Simulation summary

Calculations on monoclinic Ge6SSe2Te3 [C2/m, No. 12] (at 1 GPa) with HSE06@PBE yield a calculated smallest direct gap of 0.489 eV.
Calculations on trigonal HgCd3S3Se [P3m1, No. 156] with DFT (PBEsol) yield a lowest optical phonon at the zone centre (negative if imaginary) of 25.74 cm⁻¹ and a lattice thermal conductivity across the c axis at 300 K of 3.428 W/(m K).
With HSE06 hybrid DFT, we obtain for chalcopyrite BeSiAs2(0 0 1) (a half layer of As termination above BeSi, from the bulk band edges) a surface electron affinity of 4.17 eV.
With r2SCAN meta-GGA, we obtain for hexagonal CrMgB4 [P6/mmm, No. 191] a log moment slope with log volume of 1.57 and a hydrostatic bulk modulus of 170 GPa.
Calculations on amorphous FeCoB alloy (atomic ratio Fe:Co:B = 67:11:22) with r2SCAN meta-GGA (remark: a learned potential made the glass) yield a density of 7.437 g/cm³, a mean coordination of 12.16, a mean bond length of 2.449 Å and a formation energy of 0.003 eV/atom.
With r2SCAN meta-GGA, we obtain for VFePd4 [Pmmm] a field gradient Vzz (V) of -2.44 ×10²¹ V/m², a field gradient's asymmetry (V) of 0.30, a quadrupole coupling size (V) of 3.07 MHz, a highest NQR line (V) of 0.651 MHz, a field gradient Vzz (Fe) of -0.61 ×10²¹ V/m² and a field gradient's asymmetry (Fe) of 0.48.
Calculations on the vanadium 2p core state in orthorhombic V2Mg3O8 [Cmce, No. 64] (reference: vanadium, in space group 229) with r2SCAN meta-GGA yield a binding energy from the valence band top of 514.56 eV, a binding energy shift of 2.46 eV, an initial state part of the shift of 0.27 eV and a screening part of the shift of 2.18 eV.
With r2SCAN+rVV10, we obtain for SrIn8Bi6 [R-3] a plasma frequency of 2.93 eV, a rms Fermi velocity of 4.90 ×10⁵ m/s, a resistivity times mean free path of 30.0 ×10⁻¹⁶ Ω m², a lowest plasma frequency of 2.39 eV, a highest plasma frequency of 3.16 eV and a resistivity times mean free path along best axis of 26.5 ×10⁻¹⁶ Ω m².
With r2SCAN meta-GGA, we obtain for V4AuSiC2 [P-6m2] a field gradient Vzz (Si) of -6.95 ×10²¹ V/m², a field gradient's asymmetry (Si) of 0.00 and a field gradient's asymmetry (C) of 0.00.
With r2SCAN shifted to the HSE06 gap + spin-orbit coupling, we obtain for MgUB2O7 [Pbcm] a refractive index at 589 nm (along a) of 1.75, a refractive index at 589 nm (along b) of 1.73 and a refractive index at 589 nm (along c) of 1.77.
Calculations on monoclinic NbGdSiN4 [P21/c, No. 14] with r2SCAN meta-GGA yield a magnetic moment of 0.00 μB/atom.
With r2SCAN+U, we obtain for tetragonal IrNiSbO6 [P42nm, No. 102] a rms displacement at 298 K (O, c) of 0.061 Å and a rms displacement at 298 K (O, perpendicular to c) of 0.074 Å.
Calculations on monoclinic Ti20Si12C [P2/m, No. 10] with r2SCAN meta-GGA yield a field gradient Vzz (C) of -0.40 ×10²¹ V/m² and a field gradient's asymmetry (C) of 0.32.
Calculations on the point defect Zn_Ni in O1-NiO2 [P-3m1, No. 164] (dopant: Zn, 16.7%) with r2SCAN+D3(BJ) yield a net spin moment of the cell of 2 μB and a largest spin moment on one atom of 0.274 μB.
With HSE06 hybrid DFT, we obtain for tetragonal WV2HfO10 [P4, No. 75] a formation energy of -2.53 eV/atom.
Calculations on cubic Tl3Sm(1 1 1) [Pm-3m, No. 221] (Tl3Sm termination above Tl3Sm) with r2SCAN meta-GGA yield a surface energy of 0.60 J/m2.
Calculations on cubic AgIrSc2 [Fm-3m, No. 225] with r2SCAN meta-GGA yield an elastic constant C44 of 51.50 GPa, a Poisson's ratio (Hill average) of 0.357, a longitudinal speed of sound in a polycrystal of 4.566 km/s, a transverse speed of sound in a polycrystal of 2.152 km/s and an elastic Debye temperature of 275.0 K.
Calculations on orthorhombic AgY2Ge [Amm2, No. 38] with r2SCAN meta-GGA yield a nearest neighbours (Ag–Ge) of 2.79 Å and a nearest neighbours (Y–Ge) of 3.03 Å.
With EV93, we obtain for tetragonal SnAl2Ag9 [P4/mmm, No. 123] a density of states within about 0.4 eV of the Fermi level of 0.297 states/eV per atom.
Calculations on HfTiAl6 [P-6m2] with PET-OMat-S (machine-learned potential) yield a formation energy of -0.32 eV/atom.
With r2SCAN meta-GGA, we obtain for tetragonal Pd4YCa3 [P4/mmm, No. 123] a states at the Fermi level of 0.33 per eV per atom.
With HSE06 hybrid DFT, we obtain for GaOF [Pmmn] a calculated band gap of 5.08 eV.
Calculations on monoclinic YLa2Tl3S6 [C2/m, No. 12] with r2SCAN+rVV10 yield an energy above hull of 14 meV/atom, a cohesive energy of 4.92 eV/atom, a density of 5.83 g/cm³ and a formation energy with spin-orbit coupling of -1.692 eV/atom.
Calculations on triclinic Zn4Au4Ag3 [P-1, No. 2] with r2SCAN meta-GGA yield a mean Bader charge (Ag) of 0.06 e, a mean Bader charge (Au) of -0.55 e and a mean Bader charge (Zn) of 0.51 e.
Calculations on orthorhombic Ru6Sc5La [Immm, No. 71] with r2SCAN meta-GGA yield a mean Bader charge (La) of 0.88 e, a mean Bader charge (Sc) of 1.50 e and a mean Bader charge (Ru) of -1.40 e.
With r2SCAN+rVV10, we obtain for I4/mmm MoSi2(101) on Pnma LaAsTe(001) (remark: this method failed a lab check: work of separation) a work of separation of 1.29 J/m².
With r2SCAN+U, we obtain for tetragonal Co2CsF6 [I41/amd, No. 141] a mean Bader charge (Cs) of 0.95 e, a mean Bader charge (Co) of 1.81 e and a mean Bader charge (F) of -0.76 e.
Calculations on rhombohedral HgAu4P10 [R3m, No. 160] with r2SCAN meta-GGA yield a colour CIELAB (L*) of 66, a colour CIELAB (a*) of 3, a colour CIELAB (b*) of -5 and a colour CIELAB (C*) of 6.
With HSE06+D3(BJ), we obtain for Sn4TiS4Se6 [P3m1] (at 4 GPa) a volume of 21.0 Å³/atom.
Calculations on CsNaCdS2 [I-4m2] with r2SCAN+rVV10 yield a bulk over shear modulus of 1.79, a longitudinal sound speed of 3.39 km/s, a transverse sound speed of 1.92 km/s, a mean sound speed of 2.13 km/s, a Debye temperature of 211 K and a minimum lattice thermal conductivity of 0.44 W/(m K).
With HSE06 + spin-orbit coupling, we obtain for n-type conduction in gamma-orthorhombic B a highest power factor over relaxation time (300 K) of 19 ×10¹⁰ W/(m K² s), a highest power factor over relaxation time (600 K) of 47 ×10¹⁰ W/(m K² s) and a highest power factor over relaxation time (900 K) of 72 ×10¹⁰ W/(m K² s).
Calculations on triclinic SiN2O7 [P-1, No. 2] with r2SCAN+rVV10 yield a volume of 12.8 Å³/atom.